Simulation summary

triclinic Fe3As2O8 (P-1, No. 2); r2SCAN; magnetic moment: 0.92 μB/atom
orthorhombic AlLiS3O6Cl4 (Pnma, No. 62); r²SCAN+rVV10; shear modulus: 5.3 GPa; Young's modulus: 13.9 GPa; Poisson ratio: 0.32; density: 2.07 g/cm³; hydrostatic bulk modulus: 12.5 GPa; universal anisotropy index: 3.1
orthorhombic Mo3VTi (Cmcm, No. 63); r2SCAN; states at the Fermi level: 0.90 per eV per atom
CaHgO2 (Cmcm); r²SCAN0; magnetic moment: 0.00 μB/atom
MgGaSiN3 (Cc), +2% biaxial strain in the (001) plane; mTASK; electron effective mass: 0.32 m_e
rhombohedral U3MnRb2O11 (R-3c, No. 167), at a temperature of 300 K; r²SCAN+U; frequency below which heat is carried (50%): 49 cm-1; frequency below which heat is carried (90%): 349 cm-1
monoclinic Cd4HgCl8 (C2/m, No. 12); r²SCAN+rVV10; electron effective mass: 0.82 m_e
cubic AlCoSi (F-43m, No. 216); r2SCAN; mean Bader charge (Co): -1.88 e; mean Bader charge (Al): 2.07 e; mean Bader charge (Si): -0.19 e
AgAlSe2 (P-4m2), at 300 K; r²SCAN+rVV10; lattice thermal conductivity (a): 1.7 W/(m K); lattice thermal conductivity (b): 1.7 W/(m K); lattice thermal conductivity (c): 0.79 W/(m K)
tetragonal TiDyGe (P4/nmm, No. 129); r2SCAN; nearest neighbours (Ti–Ge): 2.75 Å; nearest neighbours (Dy–Ge): 2.97 Å
triclinic C13H16Cl2N4O4S (P-1, No. 2); r²SCAN+rVV10; energy above hull: 304 meV/atom; cohesive energy: 4.60 eV/atom; density: 1.63 g/cm³
monoclinic Ga5AuTe8 (C2, No. 5), holes; r²SCAN + spin-orbit coupling (remark: The undoped crystal's own electrons and holes change the coefficient by 10 μV/K or more up to 10¹⁸ per cm³ at 300 K, up to 10¹⁹ at 600 K and up to 10²⁰ at 900 K, and the second set's often at heavier doping and lower temperature too. Those values, of which some even have their sign reversed, hang on the gap, and on giving electrons and holes the same relaxation time. r2SCAN usually makes a gap too narrow. HSE06 gives these bands a gap of 0.44 eV); Seebeck coefficient at 600 K (doping 1e+18 per cm³): -74 μV/K; Seebeck coefficient at 600 K (doping 1e+19 per cm³): 122 μV/K; Seebeck coefficient at 600 K (doping 1e+20 per cm³): 194 μV/K; Seebeck coefficient at 600 K (doping 1e+21 per cm³): 55 μV/K
Fm-3m ThP(100) on Pnma NiSi(001), fit 3; r²SCAN+rVV10; work of separation: 2.06 J/m²; shortest distance across: 2.23 Å; contact potential: -1.71 eV
tetragonal strontium molybdate (101)/hexagonal beryllium oxide (10-10) junction; r²SCAN+rVV10 with HSE06 band edges; valence offset (film less substrate): 0.35 eV; conduction offset (film less substrate): -4.06 eV
tetragonal Sn2PtRhBa (P4/nmm, No. 129); r2SCAN; formation energy: -0.78 eV/atom
RuO2 (P42/mnm); r2SCAN; density of states within about 0.4 eV of the Fermi level: 0.598 states/eV per atom
RhSn contact to silicon (111); r2SCAN; interface energy: 0.05 J/m²
monoclinic Ga3IrY3 (C2/m, No. 12); r2SCAN; absorption of a small sphere in water (400 to 700 nm): 18 μm²/μm³; absorption of a small sphere in water (700 to 1350 nm): 6.2 μm²/μm³
La3SbSe2 (Immm); r²SCAN+rVV10; states at the Fermi level per eV per atom of its element (La 5d): 0.70; states at the Fermi level per eV per atom of its element (La 4f): 0.16; states at the Fermi level per eV per atom of its element (Sb 5s): 0.003; states at the Fermi level per eV per atom of its element (Sb 5p): 0.10; states at the Fermi level per eV per atom of its element (Se 4p): 0.054
cubic MgCa3O (Pm-3m, No. 221); r2SCAN; interband ε2 (3 eV): 6.3; interband ε2 (5 eV): 2.2
InGaSSe (R3m), +1.6% biaxial strain in the (0001) plane; r²SCAN+D3(BJ); theoretical band gap: 0.75 eV
trigonal Pt3NbS8 (P-3m1, No. 164), +3.6% biaxial strain parallel to (0001); GFN1-xTB (tight binding) (remark: doubtful: it relaxed to a cell whose proportions differ from the given one's by over 8%); density of states within about 0.4 eV of the Fermi level: 0.637 states/eV per atom; energy relative to the unstrained cell: 12.08 meV/atom; mean in-plane stress, positive in tension: 3.214 GPa
delafossite copper indium oxide, neutral O monovacancy, in the oxygen-rich limit; HSE06; formation energy: 4.00 eV
X1-lanthanum oxyorthosilicate, B substitutional on Si, 1 out of 4; AM05 (remark: doubtful: it includes the strain energy of another functional's geometry); substitution energy: 3.75 eV